Calculated properties

Task: estimate the r²SCAN result for Co7Ni6 (space group R-3m).
Answer: magnetic moment 17.4 μB per formula unit

Q: What does r²SCAN give for D03 Fe3Ge?
A: The magnetic moment is 7.18 μB per formula unit.

Task: estimate the r²SCAN result for LiCa3OsO6 (space group R-3c).
Answer: magnetic moment 0.00 μB per formula unit

Task: estimate the AM05 result for TlMoO4 (space group Cmmm) (remark: doubtful: it relaxed to a cell whose proportions differ from the given one's by over 8%).
Answer: magnetic moment 0.00 μB per formula unit

Task: estimate the r2SCAN+rVV10 result for ZnCu2Te3 (space group Imm2).
Answer: magnetic moment 0.00 μB per formula unit

Task: estimate the r2SCAN+rVV10 result for Sn3Zr (space group Pm-3m).
Answer: magnetic moment 0.00 μB per formula unit

Task: estimate the PBE+U result for melilite-type V2ZnNa2O7.
Answer: magnetic moment 0.00 μB per formula unit

Task: estimate the LDA result for 1T-VTe2 (space group P-3m1).
Answer: magnetic moment 0.01 μB per formula unit

Task: estimate the r²SCAN result for Sr2AgLiO4 (space group P4/mmm).
Answer: magnetic moment 0.00 μB per formula unit

Q: What does HSE12 give for NiCo3Mo2 (space group P-6m2) (remark: another spin order may be lower)?
A: The magnetic moment is 8.00 μB per formula unit.

Q: What does PBEsol+SOC give for KCo2S2 (space group I4/mmm) (remark: doubtful: the result may owe much to the strain of another method's geometry; other calculations of this phase find no net moment)?
A: The magnetic moment is 4.03 μB per formula unit.

Task: estimate the LDA result for Zn4Ni4CoGe2 (space group Immm).
Answer: magnetic moment 0.00 μB per formula unit

Task: estimate the r²SCAN result for CrSc2S4 (space group I4_1/amd) (remark: the magnetic order is undecided).
Answer: magnetic moment 0.00 μB per formula unit

Q: What does GGA-PBE give for BaNdV2O6 (space group P4/mmm) (remark: 4f moments left out)?
A: The magnetic moment is 0.00 μB per formula unit.

Q: What does RPBE give for AlRuLa2O6 (space group P4/mmm) (remark: doubtful; another spin order may be lower)?
A: The magnetic moment is 0.66 μB per formula unit.

Q: What does r2SCAN+SOC give for NdScSb (space group I4/mmm) (remark: doubtful: the cells may be in different spin or electronic states, so their differences needn't come from the stated change; other calculations of this phase find no net moment)?
A: The magnetic moment is 3.83 μB per formula unit.

Task: estimate the GGA-PBE result for CuMnO2 (space group C2/m) (remark: not the ground state).
Answer: magnetic moment 4.0 μB per formula unit

Q: What does optB86b-vdW give for AlNiFeTa (space group I-4m2) (remark: another spin order may be lower)?
A: The magnetic moment is 1.06 μB per formula unit.

Q: What does r2SCANh give for GdCdAsO (space group P4/nmm) (remark: another spin order may be lower)?
A: The magnetic moment is 7.0 μB per formula unit.

Q: What does HSEsol give for AgLiF4 (space group I-4)?
A: The magnetic moment is 0.00 μB per formula unit.

Task: estimate the PBE0 result for LiTl11Pa4F32 (space group P1).
Answer: magnetic moment 0.00 μB per formula unit

Q: What does r2SCAN+rVV10 give for C8H6Br2CuN2 (space group C2/m)?
A: The magnetic moment is 0.00 μB per formula unit.

Q: What does r2SCAN+U give for Eu2CrSnO6 (space group Fm-3m)?
A: The magnetic moment is 16.0 μB per formula unit.

Q: What does r²SCAN give for SnAlIr2Fe12 (space group P2/m) (remark: another spin order may be lower)?
A: The magnetic moment is 34.68 μB per formula unit.

Q: What does r2SCANh give for Zn3MgO4 (space group Pmc2_1)?
A: The magnetic moment is 0.00 μB per formula unit.

Q: What does HSE give for BiCaK (space group P4/nmm)?
A: The magnetic moment is 0.00 μB per formula unit.

Task: estimate the GGA-PBEsol result for Ni2NBr (space group P-6m2).
Answer: magnetic moment 0.06 μB per formula unit

Task: estimate the r²SCAN result for Co4BaO5 (space group I-4).
Answer: magnetic moment 0.00 μB per formula unit

Task: estimate the r²SCAN result for eta-Fe5Si3.
Answer: magnetic moment 0.00 μB per formula unit

Task: estimate the GGA-PBEsol result for In2Ru2AcB (space group P4/mmm).
Answer: magnetic moment 0.00 μB per formula unit

Task: estimate the r2SCAN+rVV10 result for PaRbCl14 (space group P1).
Answer: magnetic moment 2.00 μB per formula unit

Task: estimate the r²SCAN result for Cu3SrO4 (space group Cmmm).
Answer: magnetic moment 0.00 μB per formula unit